LaTi2Rh2 (I4/mmm), (100) surface plane, 8.5 Å thick film by r²SCAN+D3(BJ)-ATM+SOC → N(E) within ~0.2 eV of EF 1.296 states/eV per atom
KNaCu2Te2 (P-3m1), Sb on the Te site, 1 in every 8 substituted by BEEF-vdW → substitutional energy 1.2 eV
CaNbF6 (P-1) by HSE06 → maximum absolute site-projected moment within Nb spheres 0.50 μB
C18S2F10 (P-1) by r²SCAN+rVV10 → hole mass 15° off the (010) normal 2.1 m_e, effective mass of holes at 15° to the a-axis 9.0 m_e
HfCuIr2Co2Al2 (P-4m2) by PBEsol+DMFT → largest persistent d-electron local moment in the paramagnet 0.267 μB, instantaneous d-shell moment (maximum over sites) 1.425 μB, effective mass enhancement 1.464
Nd2O2Se(0001) (P-3m1) with an Ag(100) (Fm-3m) overlayer by r²SCAN+rVV10 with HSE06 band edges (remark: this method failed a lab check: a barrier's change between two metals on one substrate; 4f levels left out) → barrier height ΦBn 1.53 eV, barrier height ΦBp 1.45 eV
Na6ZnSi2 (C2/m) by r2SCAN → energy offset between the first and second valence bands 0.29 eV
BaPaUO6 (P-31c) by r2SCAN → valence-band separation Ev1 − Ev2 within the VBM spin channel 0.00 eV, energy spacing ΔE between the α- and β-spin valence-band tops 2.12 eV
Sr3CuNb2O9 (C2/m) by r²SCAN+U → volume 13 Å^3/atom
NbSi2(0001) (P6222) on an As2Se3(010) (P21/c) substrate by r²SCAN+rVV10 → shortest interatomic distance across the interface 2.34 angstrom, interface dipole -0.63 eV
La2FeS4 (P-1) by HSE06+D3 → heat of formation -2.0 eV/atom
BaSrCu2Cr2As4 (C222) by PBEsol+DMFT → largest persistent d-electron local moment in the paramagnet 3.162 μB, instantaneous d-shell moment (maximum over sites) 3.514 μB
Zr2CoAl8 (P4/mmm) by r2SCAN → incompressibility 117 GPa
Cs2NaRuOF5 (I4mm) by r2SCAN → ΔE_hull 5 meV atom⁻¹, cohesive energy per atom 4.11 eV/atom, mass density 4.94 g cm⁻³
Tl2Zn(H2P2O7)2·2H2O (P-1) by r²SCAN shifted to the HSE06 gap → direct-transition absorption onset at α = 1 × 10⁴ cm⁻¹ 6.44 eV, calculated excess of the optical onset over the energy gap 0.06 eV, direct-transition absorption onset at α = 10 × 10⁴ cm⁻¹ 6.59 eV, α_dir(589 nm) 0.00 per μm, ideal PCE at 0.5 μm absorber thickness (direct transitions only) 0.0 %
Ca2TiSnSi2O10 (P-1), Li on Ca's site by HSE06 → charge-state transition level (+/0) referenced to the VBM 0.63 eV, charge-state transition level (+/0) under the CBM 4.42 eV, charge-state transition level (0/-) referenced to the VBM 1.17 eV, charge-state transition level (0/-) under the CBM 3.88 eV